| formula | symmetry | case | method | median free path (heat carriers) [nm] | median speed (heat carriers) [km/s] | median lifetime (heat carriers) [ps] |
|---|---|---|---|---|---|---|
| 10H-ZnS | - | at a temperature of 300 K | r2SCAN meta-GGA | 320 | 2.6 | 120 |
| CuCo2(AsO4)2 | P-1 | at 300 K | r²SCAN+U | 42 | 2.7 | 12 |
| Zr₃AlN | Cmcm | at a temperature of 600 K | r2SCAN meta-GGA | 32 | 3.4 | 9.3 |
| Mg₂Ga₂Se₂S₃ | P-3m1 | at a temperature of 600 K | r²SCAN+rVV10 | 20 | 2.5 | 8.5 |
| MgSb2S4 | C2/m | at 600 K | r²SCAN+rVV10 | 11 | 2.2 | 5.0 |
| Ba₄TeSe₃ | Pmmm | at a temperature of 300 K | r²SCAN+rVV10 | 30 | 1.7 | 16 |
| BaCr₄S₇ | P2₁/c | at a temperature of 600 K | r2SCAN meta-GGA | 2.4 | 1.8 | 1.5 |
| AuGeS | Pmn2₁ | at a temperature of 600 K | r2SCAN meta-GGA | 8.6 | 1.6 | 4.9 |
| SrZnPF | P4/nmm | at a temperature of 600 K | r2SCAN meta-GGA | 15 | 2.5 | 4.6 |
| NiMnFeS₃ | P2₁/m | at a temperature of 300 K | r²SCAN+rVV10 | 40 | 2.3 | 16 |
| InCrSe₃ | Pnma | at a temperature of 300 K | r²SCAN+rVV10 | 64 | 1.7 | 37 |
| CaMo₂O₄ | Fd-3m | at a temperature of 600 K | r²SCAN+U | 26 | 2.9 | 7.9 |
| Co₄MnS₈ | C2/m | at a temperature of 600 K | r2SCAN meta-GGA | 16 | 3.1 | 5.3 |
| RbSmSe₂ | R-3m | at a temperature of 300 K | r²SCAN+rVV10 | 17 | 1.7 | 10 |
| SrMgGe | Pnma | at a temperature of 300 K | r2SCAN meta-GGA | 24 | 2.6 | 9.3 |
| Yb₃P₆O₆N₈ | P-3 | at a temperature of 600 K | r2SCAN meta-GGA | 0.83 | 1.7 | 0.53 |
| Ba₂ZnSbN | P2₁/m | at a temperature of 300 K | r²SCAN+rVV10 | 23 | 1.9 | 11 |
| La₂CrSbO₇ | Imma | at a temperature of 300 K | r²SCAN+U | 32 | 3.2 | 8.9 |
| ceria (CeO₂) | - | at a temperature of 300 K | r2SCAN meta-GGA | 9.2 | 3.8 | 3.5 |
| scheelite CaWO₄ | - | at a temperature of 600 K | r2SCAN meta-GGA | 4.9 | 2.3 | 2.1 |
| half-Heusler HfCoAs | - | at a temperature of 600 K | r2SCAN meta-GGA | 44 | 2.7 | 15 |
| alpha-LaB₃O₆ | - | at a temperature of 600 K | r2SCAN meta-GGA | 2.4 | 3.5 | 1.2 |
| CaMgGe | Pnma | at a temperature of 300 K | r2SCAN meta-GGA | 26 | 3.0 | 9.0 |
| BaAlSi5O2N7 | P1 | at 600 K | r2SCAN meta-GGA | 4.0 | 3.0 | 1.4 |